YNi2Ga2 (I4/mmm) | r2SCAN | mean atomic volume 16.0 A^3/atom
IrCuGa$_{2}$ (Cmme) | r2SCAN | Fermi-level DOS including spin-orbit effects 0.10 per eV per atom
CsTcF$_{6}$ (R-3m) | HSE06 (remark: doubtful: a missing or small moment may come from starting with too little spin, or none) | calculated band-gap energy 2.37 eV
Ta$_{4}$NbW$_{5}$ (P4/mmm) | r2SCAN | Fermi-level DOS including spin-orbit effects 0.76 per eV per atom | cohesive energy including spin-orbit coupling 7.52 eV atom⁻¹
YAl$_{3}$N$_{4}$(010) (Cm), outermost layer YAl$_{3}$N$_{4}$, subsurface YAl$_{3}$N$_{4}$ | r2SCAN | energy separation of unfilled surface states below the conduction-band bottom 0.72 eV | mean tensile surface stress (τ$_{11}$ + τ$_{22}$)/2 0.3 N/m
ThOs$_{2}$Ge$_{2}$ (I4/mmm) | r2SCAN | Fermi-level DOS including spin-orbit effects 0.51 per eV per atom
C$_{12}$H$_{14}$Br$_{2}$I$_{4}$N$_{2}$Pb (P2$_{1}$/c) | r²SCAN+rVV10 | conduction-band effective mass 0.51 mₑ
Ta$_{2}$Se$_{3}$S$_{6}$ (P-1) | r²SCAN+rVV10 | Ta 5d orbital occupancy per atom 3.6 | Se 4p orbital occupancy per atom 4.0 | centre of gravity of the occupied Se 4p states with respect to the top of the valence band -3.05 eV | S 3p orbital occupancy per atom 4.4 | centre of gravity of the occupied S 3p states with respect to the top of the valence band -2.95 eV